DFT results

r2SCAN+U gives Zn4MnFe3O8 (P1) a volume of the conventional unit cell of 196.2 Å³, a number of atoms in the cell of 16 and a volume per atom of 12.26 Å³.
r²SCAN gives MgCd2Hg2Te5 (Imm2) a volume of the conventional unit cell of 701.2 Å³, a number of atoms in the cell of 20 and a volume per atom of 35.06 Å³.